Within MACE-MPA-0 (machine-learned potential), orthorhombic Al<sub>3</sub>P<sub>2</sub>As [Imm2] is found to have a volume of the conventional unit cell (Z = 2) of 258.0 Å³.

Within DFT-r2SCAN, triclinic ordered Mg<sub>0.5</sub>Cd<sub>0.5</sub>SiSb<sub>0.5</sub>P<sub>1.5</sub> [P1] is found to have a volume of the conventional unit cell of 184.2 Å³ and a number of atoms in the cell of 8.

InGa6As7 [R3m] was studied in DFT-HSE06, where its volume of the conventional unit cell (hexagonal axes, Z = 3) equals 990.7 Å³.

Within vdW-DF-cx, FePt2Ni [Pmmm] is found to have a volume of the conventional unit cell (4 atoms) of 53.09 Å³.

cubic Na<sub>6</sub>Li<sub>16</sub>CaP<sub>8</sub> [Fm-3m] was studied in r2SCAN+rVV10, where its volume of the conventional unit cell (Z = 4) equals 1900 Å³ and its volume per atom equals 15.32 Å³.

Within DFT-r2SCAN, tetragonal Ti<sub>2</sub>NbSi [I-4] is found to have a volume of the conventional unit cell (Z = 8) of 524.8 Å³ and a volume per atom of 16.40 Å³.

Li2BaTiO4 [Ama2] was studied in DFT-r2SCAN, where its volume of the conventional unit cell equals 424.6 Å³ and its number of formula units Z equals 4.

Within PET-OMAD-S (machine-learned potential), monoclinic PbCd<sub>2</sub>S<sub>3</sub> [C2/c] is found to have a volume of the conventional unit cell (Z = 4) of 519.5 Å³ and a volume per atom of 21.65 Å³.

Within DFT-PBEsol, SnSi7C4Ge4 [P3m1] is found to have a volume of the conventional unit cell of 255.7 Å³ and a number of formula units Z of 1.

tetragonal Be<sub>8</sub>Cd<sub>7</sub>ZnSn<sub>16</sub>P<sub>32</sub> [P-4] was studied in r2SCANh, where its volume of the conventional unit cell equals 1423 Å³ and its number of formula units Z equals 1.

monoclinic ordered AgTe<sub>0.25</sub>Se<sub>0.25</sub>S<sub>1.5</sub> [Cm] was studied in DFT-PBEsol, where its volume of the conventional unit cell (24 atoms) equals 492.7 Å³ and its volume per atom equals 20.53 Å³.

Within r2SCAN+rVV10, tetragonal CaNi<sub>2</sub>Ge<sub>2</sub> [I4/mmm] is found to have a volume of the conventional unit cell (Z = 2) of 161.6 Å³.